DFT results

Cu5 Mg1 Sc6 (space group Cmmm) | r²SCAN | bare conduction-electron plasma energy Ep: 4.09 eV | minimum unscreened plasma energy over polarizations: 3.94 eV | lowest volume plasmon energy Ep: 12.75 eV | localised surface plasmon Q factor (−ε1/ε2) for 633 nm light: 0.25 | percentage of solar radiation absorbed by an opaque slab: 42 % | daylight transmission at 10 nm thickness: 45 %
fluorite-type CaF2(110)–TiN(001) interface | r2SCAN+rVV10 (remark: this method failed a lab check: a work of adhesion's change between two substrates) | work of separation (WoS): 0.840 J/m^2 | metal–substrate work of adhesion Wa (not exceeding 2σ_metal): 0.843 J/m^2 | θc: 122 °
CaCo2O4 (space group Pnma) | first-order quasi-harmonic phonons in HSE06 (with r2SCAN's k-mesh correction) | vibrationally corrected HSE06 volume V at T = 300 K: 9.36 Å^3/atom | fraction of the positive contribution to thermal expansion canceled by modes with negative Grüneisen parameters at 300 K (HSE06): 0.00 %
CaB3O3(OH)5·H2O(0 0 1) (space group P-1), H termination above H and O3H2, from the bulk band edges | HSE06 | CBM depth below vacuum: 0.20 eV
Cs2TiOF4 (space group Cmcm) | r²SCAN | average atomic basin volume of cesium from Bader analysis: 34.5 Å³ | average atomic basin volume of titanium from Bader analysis: 7.9 Å³ | average atomic basin volume of oxygen from Bader analysis: 18.6 Å³ | average atomic basin volume of fluorine from Bader analysis: 16.9 Å³
Au1 O2 Y1 (space group P63/mmc) | r2SCAN + SOC | hole-band spin splitting: 0.00 meV | k-linear spin-splitting coefficient of the valence band: 0.00 eV Å | conduction-band spin splitting: 0.00 meV | spin-splitting strength α in the conduction band: 0.00 eV Å
Ag1 Bi1 O2 (space group P21/m), hole-type charge carriers | HSE06 + SOC | Seebeck coefficient α for a doping density of 1e+18/cm³ at 600 K: 750 μV K⁻¹ | Seebeck coefficient α for a doping density of 1e+19/cm³ at 600 K: 552 μV K⁻¹ | Seebeck coefficient α for a doping density of 1e+20/cm³ at 600 K: 356 μV K⁻¹ | Seebeck coefficient α for a doping density of 1e+21/cm³ at 600 K: 173 μV K⁻¹
C1 Sb1 Ti2 (space group R-3m) | PBEsol | lowest zone-center optical phonon frequency (negative if imaginary): 96.69 cm^-1 | basal-plane ρe-ph at 300 K: 21.07 uOhm cm | phonon contribution to the c-axis resistivity at 300 K: 50.86 uOhm cm | electron-phonon coupling parameter: 0.630 | 300 K electron mean free path: 3.436 nm
Bi1 Ti1 Zr2 (space group P4/mmm) | r²SCAN | Fermi-level density of states: 0.57 per eV per atom
Am1 Mn1 O1 Te2 (space group C2/m) | r²SCAN | elastic stiffness constant C11: 121 GPa | elastic stiffness constant C12: 50.5 GPa | elastic stiffness constant C13: 38.3 GPa | elastic stiffness constant C22: 106 GPa | elastic stiffness constant C23: 49.1 GPa | elastic stiffness constant C33: 59.6 GPa
Ga3 Pd2 Sr1 (space group P6/mmm) | LDA | formation energy per atom: -0.66 eV atom⁻¹
P2 S1 Zn2 (space group I-4m2) | r2SCANh | theoretical minimum direct band gap: 2.42 eV | crystallographic density Dx: 3.63 g/cm3 | formation energy with respect to competing phases: 73 meV/atom
YF3(010) (Pnma)/SrZrO3(100) (Pm-3m) interface | r2SCAN+rVV10 | minimum distance across the interface d_min: 2.09 Å | interface dipole potential: 2.23 eV
TiFe2B4 (space group Immm) | r²SCAN | formation energy per atom: -0.58 eV atom⁻¹
Mn1 Sb1 Ta1 (space group I4/mmm) | r²SCAN | average volume per atom: 19.4 Å^3/atom
Cl6 Fr2 Li1 Yb1 (space group Fm-3m) | r2SCAN+rVV10 shifted to the HSE06 gap | direct-transition absorption onset at α = 10 × 10⁴ cm⁻¹: 3.81 eV | direct contribution to the absorption coefficient at 589 nm: 0.00 per μm | ideal solar conversion efficiency of a 0.5 micron thick PV cell without phonon-assisted absorption: 1.2 %